{"formula": "manganese titanate", "sg": "Pnma", "xc": "r2SCAN meta-GGA", "magnetisation with non-collinear order allowed [T]": 0.00, "resultant moment per magnetic site with spin orientations relaxed [μB]": 0.00}